Simulation summary

formula, space group, theory, reflectivity (450 nm) [%], reflectivity (550 nm) [%], reflectivity (633 nm) [%], reflectivity (650 nm) [%]
hexagonal ScAu₂Zn₃, "P6/mmm, No. 191", DFT-r2SCAN, 48, 48, 49, 52
tetragonal Mg₅In₄, "I4/mmm, No. 139", DFT-r2SCAN, 88, 87, 87, 86
orthorhombic Zr₂NiP, "Amm2, No. 38", DFT-r2SCAN, 46, 56, 51, 50
NdNi4B, P6/mmm, DFT-r2SCAN, 55, 61, 63, 63
TiPdCuAu, I-4m2, DFT-r2SCAN, 57, 54, 56, 56
tetragonal La₂Ga₇Al, "P4̄m2, No. 115", DFT-r2SCAN, 62, 62, 63, 63
tetragonal MgCuSi, "P4/nmm, No. 129", DFT-r2SCAN, 46, 19, 52, 56
monoclinic AuZn₂Sn, "Cm, No. 8", DFT-r2SCAN, 70, 72, 74, 74
tetragonal Sc₂FeNiC, "P4/mmm, No. 123", DFT-r2SCAN, 46, 46, 45, 45
tetragonal Ca₂IrAg, "P4/mmm, No. 123", DFT-r2SCAN, 56, 67, 73, 74
ScRhPdCu, Pmmm, DFT-r2SCAN, 61, 60, 55, 54
cubic Ca₇Mg, "Fm3̄m, No. 225", DFT-r2SCAN, 68, 78, 79, 79